According to PBEsol, LaPt2Si2 (space group I4/mmm) has a cell volume of 178.9 Å³ and a number of atoms in the cell of 10. At the MACE-MPA-0 (machine-learned potential) level, Cs2TaOBr4Cl (space group I4mm) shows a cell volume (18 atoms) of 649.3 Å³. At the r2SCAN level, AlGa3Sb3As (space group Pm) shows a cell volume of 219.0 Å³ and a number of atoms in the cell of 8. At the revTPSS level, α-Sn (space group Fd-3m) shows a cell volume of 280.5 Å³ and a number of atoms in the cell of 8.